rubidium hexachlorotitanate (P-3m1) by r²SCAN-L -> cell volume V 237.7 Å³, number of formula units Z 1, volume per atom 26.41 Å³
Ti1 V3 (P4/mmm) by DFT (LDA) -> cell volume V (Z = 1) 53.10 Å³
Cd1 O2 Zn1 (Pmc2<sub>1</sub>) by DFT (LDA) -> unit cell volume 107.5 Å³, number of formula units Z 2, volume per atom 13.43 Å³
O6 Ra1 Ru2 (Fd-3m) by DFT-r2SCAN -> unit cell volume (Z = 8) 1014 Å³